{"formula": "Sn6Si3Ge", "sg": "R3m", "case": "at 1.5 GPa", "xc": "r²SCAN", "remark": "without LO-TO splitting", "highest phonon wavenumber at q = 0 (without LO–TO splitting) [cm⁻¹]": 372}